Simulation summary

Q: What does r2SCAN+rVV10 shifted to the HSE06 gap give for BaMg2Bi2 (space group I4/mmm)?
A: The calculated absorption onset relative to the band gap is 0.71 eV, the photon energy hν at the 10 per micron onset of direct absorption is 1.96 eV and the theoretical maximum power conversion efficiency of a 0.5 μm thick solar cell from direct absorption is 10.5 %.

Q: What does r2SCAN shifted to the HSE06 gap give for Li5Cu3O6 (space group P1)?
A: The calculated absorption onset relative to the band gap is 0.19 eV, the photon energy hν at the 10 per micron onset of direct absorption is 2.02 eV and the theoretical maximum power conversion efficiency of a 0.5 μm thick solar cell from direct absorption is 19.5 %.

Q: What does r2SCAN+rVV10 shifted to the HSE06 gap give for NpH₄I₅ (space group P1)?
A: The calculated absorption onset relative to the band gap is 0.18 eV, the photon energy hν at the 10 per micron onset of direct absorption is 2.01 eV, the direct absorption coefficient at 589 nm is 8.2 per μm and the theoretical maximum power conversion efficiency of a 0.5 μm thick solar cell from direct absorption is 22.4 %.

Task: estimate the r2SCAN+rVV10 shifted to the HSE06 gap result for cesium potassium neptunium telluride (Cs₃KNp₂Te₆) (space group C2/m).
Answer: calculated absorption onset relative to the band gap 0.12 eV, photon energy hν at the 10 per micron onset of direct absorption 2.05 eV, direct absorption coefficient at 589 nm 12 per μm and theoretical maximum power conversion efficiency of a 0.5 μm thick solar cell from direct absorption 25.7 %